Calculated properties

monoclinic Ag3KS3Tl2 (space group P21/m, no. 11) was studied in DFT-HSE06, where its calculated Eg equals 1.17 eV.
Within DFT-r2SCAN, monoclinic silica (SiO2) (space group Cc, no. 9) (remark: doubtful) is found to have a hole effective mass (harmonic mean over directions) of 2.507 m₀.
Within PET-OMat-S+D3(BJ) (machine-learned potential), a 2D sheet of rhombohedral Sb2SeTe2 (space group R-3m, no. 166) (1-layer) is found to have a cleavage energy of 0.39 J/m^2.
Within r2SCAN+SOC, hexagonal Al2Mo (space group P6/mmm, no. 191) is found to have a B0 of 166 GPa.
Within DFT-r2SCAN, orthorhombic AgAlGe (space group Ima2, no. 46) is found to have a ΔHf of 0.25 eV atom⁻¹.
Within DFT-PBEsol, tetragonal lanthanum sulfide chloride (LaSCl) (space group P4/nmm, no. 129) is found to have a density ρ of 5.001 g cm⁻³, an average nearest-neighbor distance of 2.871 Å, a lattice parameter a of 4.252 Å, a lattice constant c of 7.582 Å and a mean bond length between the Cl site and its 12 nearest neighbours of 3.132 Å. Measurements on LaSCl (orthorhombic, α-CeSI type, Pbca) find a density of 4.16 g/cm³ (X-ray density, X-ray powder diffraction).
Na2PbMgO4 (space group P2/m) was studied in DFT-r2SCAN, where its ε_static (polaron model input) equals 10.6.
Within DFT-PBEsol, monoclinic F2FeO2Sb (space group C2/c, no. 15) is found to have a largest local spin magnetic moment μ_spin of 3.720 Bohr magnetons.
Within DFT-r2SCAN, rhombohedral LaOPZn (space group R-3m, no. 166) (temperature: 300) is found to have a four-phonon contribution to the total scattering rate of heat-carrying phonons at 300 K (BTE, r2SCAN) of 6 % and a phonon mean free path at 50% cumulative lattice thermal conductivity at 300 K (BTE, r2SCAN) of 75.8 nm.
Within DFT-PBEsol, α-germanium telluride (+1% (11-20) biaxial strain) is found to have a frequency of the lowest Γ-point optical mode (negative values denote imaginary frequencies) of 77.22 cm⁻¹.
cubic antiperovskite Ca3NSb was studied in HSE06@PBE, where its calculated Eg equals 1.32 eV.
monoclinic europium(II) carbonate (EuCO3) (space group P21/m, no. 11) was studied in DFT-r2SCAN, where its ΔHf equals -2.38 eV atom⁻¹.
rhombohedral C2MoV (space group R3m, no. 160) was studied in DFT-PBEsol, where its ΘD (elastic) equals 414.0 K.
cubic thorium monophosphide (ThP) (space group Fm-3m, no. 225) was studied in DFT-r2SCAN, where its bulk resistivity at room temperature equals 14.0 μΩ·cm. Measurements on it find a resistivity of 34 μΩ cm (rocksalt, 293 K, specimen not of high purity or density).
Within DFT-PBE, trigonal AuCuPd2Sn2 (space group P-3m1, no. 164) is found to have a density of states within about 0.2 eV of the Fermi energy of 0.265 states/eV per atom.
Within r2SCAN+rVV10, monoclinic BrCl3Sr (space group P21/m, no. 11) (NSP calculation) is found to have a density ρ of 2.98 g cm⁻³ and a cohesive energy (E_coh) of 3.21 eV atom⁻¹.